Simulation summary

With r2SCAN+U+rVV10, we obtain for Mn3Ni2O8 (space group C2/m) (remark: without scattering by spins) a lattice thermal conductivity along a at 300 K by the Boltzmann equation in r2SCAN+U of 18.69 W/(m K), a lattice thermal conductivity along b at 300 K by the Boltzmann equation in r2SCAN+U of 35.55 W/(m K), a lattice thermal conductivity along c at 300 K by the Boltzmann equation in r2SCAN+U of 35.06 W/(m K), a mean lattice thermal conductivity with one isotope of each element at 300 K by the Boltzmann equation in r2SCAN+U of 30.51 W/(m K) and a lattice thermal conductivity in its best direction at 300 K by the Boltzmann equation in r2SCAN+U of 36.38 W/(m K).

With r2SCAN+U, we obtain for orthorhombic As2Ni3O8 (remark: without scattering by spins) a lattice thermal conductivity along a at 300 K by the Boltzmann equation in r2SCAN+U of 14.87 W/(m K), a lattice thermal conductivity along b at 300 K by the Boltzmann equation in r2SCAN+U of 12.98 W/(m K), a lattice thermal conductivity along c at 300 K by the Boltzmann equation in r2SCAN+U of 16.60 W/(m K), a lattice thermal conductivity in its best direction at 300 K by the Boltzmann equation in r2SCAN+U of 16.60 W/(m K) and a mean lattice thermal conductivity with one isotope of each element at 300 K by the Boltzmann equation in r2SCAN+U of 14.96 W/(m K).